Compound; Symmetry; System; Functional; Result
cubic CsPbF3; Pm-3m; -; r2SCAN shifted to the HSE06 gap + SOC; "optical absorption coefficient for vertical transitions at a wavelength of 589 nm 0.00 per μm; theoretical maximum power conversion efficiency of a 0.5 μm thick solar cell from direct absorption 7.3 %"
LiPuO3; Pnma, #62; -; r²SCAN; "size of the spin moment per plutonium atom with spin-orbit interaction included 2.57 Bohr magnetons; net μ_spin (SOC) 2.84 μB per formula unit"
C49 hafnium disilicide; -; -; r²SCAN; bulk elastic modulus 136 GPa
VNi9Zn2; P4/mmm, #123; -; r²SCAN; "μ_0M_s 0.22 T; degree of spin polarisation at the Fermi energy -69 %"
Rb2KAg3Sb2; R-3m, #166; -1% isotropic strain within the (10-10) plane; HSE; calculated energy gap 1.79 eV
TiTaC2; P4/mmm, #123; temperature: 600 K; r²SCAN; "third- to second-order force ratio F3/F2 in percent at classical thermal displacements 14; % of heat-carrying phonon scattering from 4ph processes 8; percent of lattice heat conduction due to interband phonon tunneling 1"
Sc2GeSb; Cmcm, #63; -; r²SCAN; "Sc 3d partial density of states at the Fermi level per eV per Sc atom 0.47; Ge 4s partial density of states at the Fermi level per eV per Ge atom 0.004; Ge 4p partial density of states at the Fermi level per eV per Ge atom 0.25; Sb 5s partial density of states at the Fermi level per eV per Sb atom 0.001; Sb 5p partial density of states at the Fermi level per eV per Sb atom 0.078"
MgZn3O4; Cm, #8; temperature: 300, grain: 20, mass of: Mg, mass: 65.4; Boltzmann equation in r2SCAN+rVV10, with Mg's mass set to 65.4; κl,avg (T = 300 K, grain size 20 nm, BTE/r2SCAN, mass of one species altered) 9.70 W m-1 K-1